Simulation summary

## cubic Ir$_7$Sn (Fm$\bar{3}$m)
GFN1-xTB (tight binding) results
polycrystalline longitudinal elastic wave velocity v$_l$: 4.434 km s⁻¹
isotropic aggregate V$_S$: 2.525 km s⁻¹
θ$_D$^el: 339.9 K

## orthorhombic MnPt$_2$Al (Cmmm)
HSE06 results
remark: not the ground state
polycrystalline longitudinal elastic wave velocity v$_l$: 4.720 km s⁻¹
isotropic aggregate V$_S$: 2.538 km s⁻¹
θ$_D$^el: 344.0 K

## cubic VIn$_4$ (Im$\bar{3}$m)
MACE-MPA-0 (machine-learned potential) results
polycrystalline longitudinal elastic wave velocity v$_l$: 3.750 km s⁻¹
isotropic aggregate V$_S$: 2.147 km s⁻¹
θ$_D$^el: 242.7 K

## cubic VRu$_3$ (Pm$\bar{3}$m)
MACE-MPA-0 (machine-learned potential) results
polycrystalline longitudinal elastic wave velocity v$_l$: 6.221 km s⁻¹
isotropic aggregate V$_S$: 3.250 km s⁻¹
θ$_D$^el: 451.3 K

## B3P2As (Pmm2)
PBEsol results
polycrystalline longitudinal elastic wave velocity v$_l$: 9.682 km s⁻¹
isotropic aggregate V$_S$: 6.254 km s⁻¹
θ$_D$^el: 887.4 K

## cubic Ca$_2$RuH$_6$ (Fm$\bar{3}$m)
LDA results
polycrystalline longitudinal elastic wave velocity v$_l$: 6.001 km s⁻¹
isotropic aggregate V$_S$: 3.610 km s⁻¹
θ$_D$^el: 557.3 K

## FeCoRuGe (P3m1), 3 + 3 superlattice
PBEsol results
polycrystalline longitudinal elastic wave velocity v$_l$: 5.851 km s⁻¹
isotropic aggregate V$_S$: 2.930 km s⁻¹
θ$_D$^el: 424.8 K

## monoclinic InAl$_4$Sb$_4$As (Cm)
PBEsol results
polycrystalline longitudinal elastic wave velocity v$_l$: 4.504 km s⁻¹
isotropic aggregate V$_S$: 2.508 km s⁻¹
θ$_D$^el: 271.5 K

## orthorhombic Ta$_3$Nb$_3$W$_4$Mo$_4$ (Cmmm)
PBEsol results
polycrystalline longitudinal elastic wave velocity v$_l$: 5.236 km s⁻¹
isotropic aggregate V$_S$: 2.671 km s⁻¹
θ$_D$^el: 351.6 K

## Pd6Ag2B (Fm-3m)
PET-MAD-S 1.6 (machine-learned potential) results
polycrystalline longitudinal elastic wave velocity v$_l$: 4.370 km s⁻¹
isotropic aggregate V$_S$: 2.124 km s⁻¹
θ$_D$^el: 289.7 K

## tetragonal FeRh$_4$ZnPb$_2$ (P4/mmm)
PBEsol results
polycrystalline longitudinal elastic wave velocity v$_l$: 4.361 km s⁻¹
isotropic aggregate V$_S$: 1.947 km s⁻¹
θ$_D$^el: 262.6 K

## rhombohedral KFeO$_3$ (R3)
PBEsol results
polycrystalline longitudinal elastic wave velocity v$_l$: 5.911 km s⁻¹
isotropic aggregate V$_S$: 3.233 km s⁻¹
θ$_D$^el: 458.1 K

## trigonal CsGeBiI$_6$ (P$\bar{3}$1c)
PBEsol results
polycrystalline longitudinal elastic wave velocity v$_l$: 1.753 km s⁻¹
isotropic aggregate V$_S$: 0.844 km s⁻¹
θ$_D$^el: 77.16 K

## tetragonal TaNb$_7$Pt$_4$ (I4mm)
PBEsol results
polycrystalline longitudinal elastic wave velocity v$_l$: 4.803 km s⁻¹
isotropic aggregate V$_S$: 2.228 km s⁻¹
θ$_D$^el: 291.5 K